{"formula": "Ru-Ni-Ag-Al compound Ru2NiAgAl4", "sg": "#166", "xc": "LDA", "unit cell volume (hexagonal axes) [Å³]": 314.6, "number of formula units Z": 3, "volume per atom [Å³]": 13.11}
{"formula": "PuS2O9", "sg": "#2", "xc": "r²SCAN", "unit cell volume (24 atoms) [Å³]": 338.2}